Computed values

Compound  Space group  Method  Remark  Result  measured
KIn5S8  #8  an optimally tuned hybrid (PBE-based, with a spin-orbit correction)  -  computed energy difference ΔE_g between the smallest direct and fundamental band gaps using the optimally tuned (OT) hybrid 0.12 eV  -
GdNi2  #227  r2SCAN meta-GGA  -  max. atomic moment 7.13 Bohr magnetons; spontaneous magnetization 1.80 T; absolute DOS spin polarization at E_F 19 %; ferromagnetic stabilization energy relative to the lowest competing magnetic order 8 meV per magnetic atom  saturation magnetisation 1.696 T (MgCu2 type, 0 K)
LaNiGa5  #123  SevenNet-0 (machine-learned potential)  -  formation enthalpy -0.5 eV/atom  -
P-6m2 NbN(10-10) on P43212 Y2Ge2O7(100)  -  r²SCAN+rVV10  this method failed a lab check: work of separation  work of separation per unit area 1.12 J/m2  -